We ran HSE06 + SOC on Al2Te5 (space group I4/m) and found that its intrinsic thermopower at 900 K is 49 uV/K.

We ran r2SCAN + SOC on Ga4Sb3As (space group I-42m) (remark: The undoped crystal's own electrons and holes change the coefficient by 10 μV/K or more up to 10¹⁸ per cm³ at 600 K and up to 10¹⁹ at 900 K, and the second set's often at heavier doping and lower temperature too. Those values, of which some even have their sign reversed, hang on the gap, and on giving electrons and holes the same relaxation time. r2SCAN usually makes a gap too narrow. HSE06 gives these bands a gap of 0.73 eV) and found that its intrinsic a-axis thermopower at room temperature is -419 uV/K, its intrinsic a-axis thermopower at 600 K is -214 uV/K, its intrinsic a-axis thermopower at 900 K is -161 uV/K, its thermoelectric power of the undoped crystal parallel to the c axis at room temperature is -411 uV/K, its thermoelectric power of the undoped crystal parallel to the c axis at 600 K is -190 uV/K and its thermoelectric power of the undoped crystal parallel to the c axis at 900 K is -128 uV/K.

We ran r2SCAN + SOC on CaZnGe (space group P-6m2) (remark: The undoped crystal's own electrons and holes change the coefficient by 10 μV/K or more up to 10²¹ per cm³ at 300 K, up to 10²¹ at 600 K and up to 10²¹ at 900 K, and the second set's often at heavier doping and lower temperature too. Those values, of which some even have their sign reversed, hang on the overlap, and on giving electrons and holes the same relaxation time. r2SCAN can close a real gap. HSE06 gives these bands no gap) and found that its intrinsic thermopower at room temperature is -10 uV/K, its intrinsic thermopower at 600 K is -7 uV/K and its intrinsic thermopower at 900 K is 3 uV/K.

When Hg3BeS4 (space group I-42m) is calculated with r2SCAN + SOC (remark: The undoped crystal's own electrons and holes change the coefficient by 10 μV/K or more up to 10¹⁸ per cm³ at 900 K, and the second set's often at heavier doping and lower temperature too. Those values hang on the gap, and on giving electrons and holes the same relaxation time. r2SCAN usually makes a gap too narrow. HSE06 gives these bands a gap of 1.38 eV), the intrinsic thermopower at 600 K is -472 uV/K and the intrinsic thermopower at 900 K is -305 uV/K.

When BaZnTiSe4 (space group P4/nbm) is calculated with r2SCAN + SOC, the intrinsic thermopower at 900 K is 281 uV/K.

We ran r2SCAN + SOC on Hf2TiNi2Pd2As4 (space group Pm) (remark: The undoped crystal's own electrons and holes change the coefficient by 10 μV/K or more up to 10²⁰ per cm³ at 300 K, up to 10²¹ at 600 K and up to 10²¹ at 900 K, and the second set's often at heavier doping and lower temperature too. Those values, of which some even have their sign reversed, hang on the overlap, and on giving electrons and holes the same relaxation time. r2SCAN can close a real gap. HSE06 gives these bands no gap) and found that its intrinsic S at room temperature along the principal axis with the smallest σ is 6 uV/K, its intrinsic S at T = 600 K along the principal axis with the smallest σ is -22 uV/K and its intrinsic S at T = 900 K along the principal axis with the smallest σ is -56 uV/K.

When Mg3Hf2TiN6 (space group C2/m) is calculated with r2SCAN + SOC (remark: The undoped crystal's own electrons and holes change the coefficient by 10 μV/K or more up to 10¹⁸ per cm³ at 900 K, and the second set's often at heavier doping and lower temperature too. Those values hang on the gap, and on giving electrons and holes the same relaxation time. r2SCAN usually makes a gap too narrow. HSE06 gives these bands a gap of 1.73 eV), the intrinsic thermopower at 600 K is -244 uV/K and the intrinsic thermopower at 900 K is -174 uV/K.

We ran HSE06 + SOC on Sr2ZnN2 (space group I4/mmm) and found that its intrinsic thermopower at 900 K is -347 uV/K.

We ran r2SCAN + SOC on WAl5 (space group P6322) (remark: The undoped crystal's own electrons and holes change the coefficient by 10 μV/K or more up to 10²¹ per cm³ at 300 K, up to 10²¹ at 600 K and up to 10²¹ at 900 K, and the second set's often at heavier doping and lower temperature too. Those values, of which some even have their sign reversed, hang on the overlap, and on giving electrons and holes the same relaxation time. HSE06 gives these bands no gap) and found that its intrinsic a-axis thermopower at room temperature is 0 uV/K, its intrinsic a-axis thermopower at 600 K is 0 uV/K, its intrinsic a-axis thermopower at 900 K is -1 uV/K, its thermoelectric power of the undoped crystal parallel to the c axis at room temperature is -6 uV/K, its thermoelectric power of the undoped crystal parallel to the c axis at 600 K is -11 uV/K and its thermoelectric power of the undoped crystal parallel to the c axis at 900 K is -16 uV/K.

When AuSbO3 (space group C2/m) is calculated with r2SCAN + SOC (remark: The undoped crystal's own electrons and holes change the coefficient by 10 μV/K or more up to 10²⁰ per cm³ at 300 K, up to 10²⁰ at 600 K and up to 10²¹ at 900 K, and the second set's often at heavier doping and lower temperature too. Those values, of which some even have their sign reversed, hang on the overlap, and on giving electrons and holes the same relaxation time. r2SCAN can close a real gap. HSE06 gives these bands a gap of 0.44 eV), the intrinsic S at room temperature along the principal axis with the smallest σ is -36 uV/K, the intrinsic S at T = 600 K along the principal axis with the smallest σ is -33 uV/K and the intrinsic S at T = 900 K along the principal axis with the smallest σ is -35 uV/K.

We ran r2SCAN + SOC on CdGaAsS (space group R3m) (remark: The undoped crystal's own electrons and holes change the coefficient by 10 μV/K or more up to 10¹⁸ per cm³ at 900 K, and the second set's often at heavier doping and lower temperature too. Those values hang on the gap, and on giving electrons and holes the same relaxation time. r2SCAN usually makes a gap too narrow. HSE06 gives these bands a gap of 1.30 eV) and found that its intrinsic a-axis thermopower at 600 K is -477 uV/K, its intrinsic a-axis thermopower at 900 K is -326 uV/K, its thermoelectric power of the undoped crystal parallel to the c axis at 600 K is -748 uV/K and its thermoelectric power of the undoped crystal parallel to the c axis at 900 K is -514 uV/K.

When ZnSiSb2 (space group I-42d) is calculated with HSE06 + SOC, the intrinsic thermopower at 600 K is -66 uV/K and the intrinsic thermopower at 900 K is -75 uV/K.

When Zn2SnGeN4 (space group I-4) is calculated with r2SCAN + SOC (remark: The undoped crystal's own electrons and holes change the coefficient by 10 μV/K or more up to 10¹⁸ per cm³ at 900 K, and the second set's often at heavier doping and lower temperature too. Those values hang on the gap, and on giving electrons and holes the same relaxation time. r2SCAN usually makes a gap too narrow. HSE06 gives these bands a gap of 2.03 eV), the intrinsic a-axis thermopower at 900 K is -457 uV/K and the thermoelectric power of the undoped crystal parallel to the c axis at 900 K is -432 uV/K.

When Ca2Pd2Ge (space group Fdd2) is calculated with r2SCAN + SOC (remark: The undoped crystal's own electrons and holes change the coefficient by 10 μV/K or more up to 10²⁰ per cm³ at 300 K, up to 10²¹ at 600 K and up to 10²¹ at 900 K, and the second set's often at heavier doping and lower temperature too. Those values, of which some even have their sign reversed, hang on the overlap, and on giving electrons and holes the same relaxation time. HSE06 gives these bands no gap), the intrinsic thermopower at room temperature is -12 uV/K, the intrinsic thermopower at 600 K is -9 uV/K and the intrinsic thermopower at 900 K is -1 uV/K.

We ran r2SCAN + SOC on YbIn2Se4 (space group Cccm) (remark: The undoped crystal's own electrons and holes change the coefficient by 10 μV/K or more up to 10²¹ per cm³ at 300 K, up to 10²¹ at 600 K and up to 10²¹ at 900 K, and the second set's often at heavier doping and lower temperature too. Those values, of which some even have their sign reversed, hang on the overlap, and on giving electrons and holes the same relaxation time. r2SCAN can close a real gap. HSE06 gives these bands a gap of 0.88 eV; The holes are so heavy that they may hop rather than move in bands, which the calculation assumes) and found that its thermoelectric power of the undoped crystal parallel to the c axis at room temperature is -82 uV/K, its thermoelectric power of the undoped crystal parallel to the c axis at 600 K is -55 uV/K and its thermoelectric power of the undoped crystal parallel to the c axis at 900 K is -63 uV/K.

We ran r2SCAN + SOC on Ta4Co5As5 (space group I-4) (remark: The undoped crystal's own electrons and holes change the coefficient by 10 μV/K or more up to 10¹⁹ per cm³ at 900 K, and the second set's often at heavier doping and lower temperature too. Those values, of which some even have their sign reversed, hang on the gap, and on giving electrons and holes the same relaxation time. r2SCAN usually makes a gap too narrow. HSE06 gives these bands a gap of 1.81 eV; The holes are so heavy that they may hop rather than move in bands, which the calculation assumes) and found that its intrinsic a-axis thermopower at 900 K is -708 uV/K and its thermoelectric power of the undoped crystal parallel to the c axis at 900 K is -602 uV/K.

We ran r2SCAN + SOC on SrAg2O2 (space group I41/amd) and found that its intrinsic thermopower at 900 K is -701 uV/K.

We ran r2SCAN + SOC on inverse perovskite potassium auride oxide (remark: The undoped crystal's own electrons and holes change the coefficient by 10 μV/K or more up to 10¹⁹ per cm³ at 600 K and up to 10²⁰ at 900 K, and the second set's often at heavier doping and lower temperature too. Those values, of which some even have their sign reversed, hang on the gap, and on giving electrons and holes the same relaxation time. r2SCAN usually makes a gap too narrow. HSE06 gives these bands a gap of 1.39 eV) and found that its intrinsic thermopower at 600 K is -364 uV/K and its intrinsic thermopower at 900 K is -248 uV/K.

When La2HfN2S2 (space group I4/mmm) is calculated with r2SCAN + SOC (remark: The undoped crystal's own electrons and holes change the coefficient by 10 μV/K or more up to 10¹⁸ per cm³ at 900 K, and the second set's often at heavier doping and lower temperature too. Those values hang on the gap, and on giving electrons and holes the same relaxation time. r2SCAN usually makes a gap too narrow. HSE06 gives these bands a gap of 1.62 eV), the intrinsic a-axis thermopower at 600 K is 84 uV/K, the intrinsic a-axis thermopower at 900 K is 64 uV/K, the thermoelectric power of the undoped crystal parallel to the c axis at 600 K is -697 uV/K and the thermoelectric power of the undoped crystal parallel to the c axis at 900 K is -637 uV/K.

When AgZnInTe3 (space group Cm) is calculated with r2SCAN + SOC (remark: The undoped crystal's own electrons and holes change the coefficient by 10 μV/K or more up to 10¹⁸ per cm³ at 600 K and up to 10¹⁹ at 900 K, and the second set's often at heavier doping and lower temperature too. Those values hang on the gap, and on giving electrons and holes the same relaxation time. r2SCAN usually makes a gap too narrow. HSE06 gives these bands a gap of 0.87 eV), the intrinsic S at room temperature along the principal axis with the smallest σ is -816 uV/K, the intrinsic S at T = 600 K along the principal axis with the smallest σ is -454 uV/K and the intrinsic S at T = 900 K along the principal axis with the smallest σ is -332 uV/K.

We ran HSE06 + SOC on ZrRhP (space group Pnma) and found that its intrinsic thermopower at room temperature is 18 uV/K, its intrinsic thermopower at 600 K is 0 uV/K and its intrinsic thermopower at 900 K is -16 uV/K.

When LaAg3S3 (space group R-3) is calculated with r2SCAN + SOC, the intrinsic a-axis thermopower at 900 K is -674 uV/K and the thermoelectric power of the undoped crystal parallel to the c axis at 900 K is -772 uV/K.

When Pd3Bi2S2 (space group C2/m) is calculated with r2SCAN + SOC (remark: The undoped crystal's own electrons and holes change the coefficient by 10 μV/K or more up to 10²¹ per cm³ at 300 K, up to 10²¹ at 600 K and up to 10²¹ at 900 K, and the second set's often at heavier doping and lower temperature too. Those values, of which some even have their sign reversed, hang on the overlap, and on giving electrons and holes the same relaxation time. r2SCAN can close a real gap. HSE06 gives these bands no gap), the undoped Seebeck coefficient along the best-conducting direction at room temperature is -4 uV/K, the undoped Seebeck coefficient along the best-conducting direction at 600 K is -9 uV/K, the undoped Seebeck coefficient along the best-conducting direction at 900 K is -14 uV/K, the undoped Seebeck coefficient along the second-best conducting direction at room temperature is -10 uV/K, the undoped Seebeck coefficient along the second-best conducting direction at 600 K is -17 uV/K and the undoped Seebeck coefficient along the second-best conducting direction at 900 K is -22 uV/K.

When Ca3SbAs (space group Pmmn) is calculated with r2SCAN + SOC (remark: The undoped crystal's own electrons and holes change the coefficient by 10 μV/K or more up to 10¹⁸ per cm³ at 900 K, and the second set's often at heavier doping and lower temperature too. Those values hang on the gap, and on giving electrons and holes the same relaxation time. r2SCAN usually makes a gap too narrow. HSE06 gives these bands a gap of 1.19 eV), the intrinsic thermopower at 600 K is -90 uV/K and the intrinsic thermopower at 900 K is -126 uV/K.